DFT results

RbPa2S5 (Immm) / r2SCAN+rVV10 / energy above the convex hull 0.0 meV/atom / cohesive energy (E<sub>coh</sub>) 5.60 eV per atom / Fermi-level density of states 0.28 per eV per atom / unenhanced Sommerfeld coefficient γ 5.28 mJ/(mol K²) / density 5.82 g/cm3 / formation energy with SOC -1.873 eV per atom
Zr<sub>7</sub>In<sub>3</sub> (C2/m) / DFT (r2SCAN) / energy above the convex hull 42 meV/atom / cohesive energy (E<sub>coh</sub>) 4.99 eV per atom / Fermi-level density of states 1.03 per eV per atom / unenhanced Sommerfeld coefficient γ 24.3 mJ/(mol K²) / density 7.30 g/cm3
Ti<sub>2</sub>MnPt<sub>2</sub>CoAl<sub>2</sub> (P-4m2) / PBEsol+DMFT / Sommerfeld parameter γ 21.432 mJ/(mol K²)
Sr<sub>8</sub>Ag<sub>2</sub>P (C2/m) / r2SCAN+rVV10 / energy above the convex hull 90 meV/atom / cohesive energy (E<sub>coh</sub>) 2.61 eV per atom / Fermi-level density of states 0.63 per eV per atom / unenhanced Sommerfeld coefficient γ 16.3 mJ/(mol K²) / density 3.21 g/cm3
La<sub>2</sub>FeAgC (P4/mmm) / DFT (r2SCAN) / energy above the convex hull 22 meV/atom / cohesive energy (E<sub>coh</sub>) 4.80 eV per atom / Fermi-level density of states 0.58 per eV per atom / unenhanced Sommerfeld coefficient γ 6.85 mJ/(mol K²) / density 6.87 g/cm3
TiCrP (P-62m) / DFT (r2SCAN) / constant-volume heat capacity at 50 K 4.8 J/(mol K) / constant-volume heat capacity at 100 K 24.6 J/(mol K) / constant-volume heat capacity at 200 K 52.5 J/(mol K) / constant-volume heat capacity at 298 K 63.3 J/(mol K) / constant-volume heat capacity at 600 K 71.7 J/(mol K) / constant-volume heat capacity at 1000 K 73.8 J/(mol K)
CeAsO4 (P21/c) / r2SCAN+U / entropy of lattice vibrations at 50 K 10.8 J/(mol K) / entropy of lattice vibrations at 100 K 37.2 J/(mol K) / entropy of lattice vibrations at 200 K 88.2 J/(mol K) / entropy of lattice vibrations at 298 K 129.0 J/(mol K) / entropy of lattice vibrations at 600 K 217.2 J/(mol K) / entropy of lattice vibrations at 1000 K 289.2 J/(mol K)
W<sub>2</sub>PdPt<sub>8</sub> (C2/m) / DFT (r2SCAN) / energy above the convex hull 40 meV/atom / cohesive energy (E<sub>coh</sub>) 6.17 eV per atom / Fermi-level density of states 0.80 per eV per atom / unenhanced Sommerfeld coefficient γ 20.9 mJ/(mol K²) / density 20.12 g/cm3 / formation energy with SOC -0.198 eV per atom
ScPt<sub>2</sub>In (P4/mmm) / DFT (r2SCAN) / energy above the convex hull 43 meV/atom / cohesive energy (E<sub>coh</sub>) 5.43 eV per atom / Fermi-level density of states 0.41 per eV per atom / unenhanced Sommerfeld coefficient γ 3.84 mJ/(mol K²) / density 12.94 g/cm3 / formation energy with SOC -0.943 eV per atom
ScNi4As2 (P42/mnm) / DFT (r2SCAN) / energy above the convex hull 0.0 meV/atom / cohesive energy (E<sub>coh</sub>) 4.66 eV per atom / Fermi-level density of states 0.63 per eV per atom / unenhanced Sommerfeld coefficient γ 10.29 mJ/(mol K²) / density 7.75 g/cm3
Ta<sub>5</sub>Mo<sub>2</sub> (R-3m) / PBEsol+DMFT / Sommerfeld parameter γ 16.331 mJ/(mol K²)
FeCoAl<sub>2</sub> (Fm-3m), (110) facet, 8.0 Å film / PBEsol+DMFT / Sommerfeld parameter γ 28.808 mJ/(mol K²)
Ti<sub>6</sub>CrGa<sub>5</sub> (Immm), (001) facet, 6.0 Å film / PBEsol+DMFT / Sommerfeld parameter γ 62.32 mJ/(mol K²)
MnPd<sub>6</sub>In (I4mm) / DFT (r2SCAN) / energy above the convex hull 11 meV/atom / cohesive energy (E<sub>coh</sub>) 4.20 eV per atom / Fermi-level density of states 0.66 per eV per atom / unenhanced Sommerfeld coefficient γ 12.48 mJ/(mol K²) / density 10.87 g/cm3
Y4Ru2Ag (R-3m) / DFT (r2SCAN) / energy above the convex hull 64 meV/atom / cohesive energy (E<sub>coh</sub>) 4.87 eV per atom / Fermi-level density of states 0.51 per eV per atom / unenhanced Sommerfeld coefficient γ 8.40 mJ/(mol K²) / density 6.83 g/cm3
La<sub>2</sub>Ru<sub>2</sub>CP<sub>2</sub> (C2/m) / DFT (r2SCAN) / energy above the convex hull 19 meV/atom / cohesive energy (E<sub>coh</sub>) 6.00 eV per atom / Fermi-level density of states 0.53 per eV per atom / unenhanced Sommerfeld coefficient γ 8.82 mJ/(mol K²) / density 7.14 g/cm3
MgNi<sub>2</sub>Al (Fm-3m), (110) facet, 4.1 Å film / PBEsol+DMFT / Sommerfeld parameter γ 7.536 mJ/(mol K²)
BaZrSi3O9 (P-6c2) / DFT (r2SCAN) / entropy of lattice vibrations at 50 K 21 J/(mol K) / entropy of lattice vibrations at 100 K 67 J/(mol K) / entropy of lattice vibrations at 200 K 161 J/(mol K) / entropy of lattice vibrations at 298 K 244 J/(mol K) / entropy of lattice vibrations at 600 K 433 J/(mol K) / entropy of lattice vibrations at 1000 K 596 J/(mol K)
ordered Sr<sub>0.5</sub>Ca<sub>0.5</sub>Ag<sub>5</sub> (Pmmm) / DFT (r2SCAN) / energy above the convex hull 3 meV/atom / cohesive energy (E<sub>coh</sub>) 2.88 eV per atom / Fermi-level density of states 0.35 per eV per atom / unenhanced Sommerfeld coefficient γ 4.98 mJ/(mol K²) / density 7.88 g/cm3
TlBa<sub>6</sub>I<sub>5</sub> (C2/m) / r2SCAN+rVV10 / energy above the convex hull 0.0 meV/atom / cohesive energy (E<sub>coh</sub>) 3.37 eV per atom / Fermi-level density of states 0.42 per eV per atom / unenhanced Sommerfeld coefficient γ 11.8 mJ/(mol K²) / density 5.31 g/cm3 / formation energy with SOC -1.456 eV per atom
TaNb<sub>2</sub>Si<sub>2</sub> (P4/mbm) / DFT (r2SCAN) / energy above the convex hull 13 meV/atom / cohesive energy (E<sub>coh</sub>) 6.72 eV per atom / Fermi-level density of states 0.59 per eV per atom / unenhanced Sommerfeld coefficient γ 6.90 mJ/(mol K²) / density 8.91 g/cm3 / formation energy with SOC -0.698 eV per atom
GeTe2F12 (Pnnm) / r2SCAN+rVV10 / entropy of lattice vibrations at 50 K 50 J/(mol K) / entropy of lattice vibrations at 100 K 130 J/(mol K) / entropy of lattice vibrations at 200 K 274 J/(mol K) / entropy of lattice vibrations at 298 K 387 J/(mol K) / entropy of lattice vibrations at 600 K 620 J/(mol K) / entropy of lattice vibrations at 1000 K 802 J/(mol K)
CuHg2AlS4 (I-4) / r2SCAN, harmonic, at constant volume / r²SCAN-calculated harmonic lattice heat capacity C<sub>v</sub> at 298 K 180.8 J/(mol K)
ScIn2S4 (Imma) / DFT (r2SCAN) / energy above the convex hull 83 meV/atom / cohesive energy (E<sub>coh</sub>) 4.13 eV per atom / Fermi-level density of states 0.40 per eV per atom / unenhanced Sommerfeld coefficient γ 6.58 mJ/(mol K²) / density 4.09 g/cm3